We ran r2SCAN meta-GGA on Ru2Ni3Al5 (Cmmm) and found that its cell volume (20 atoms) is 248.1 Å³.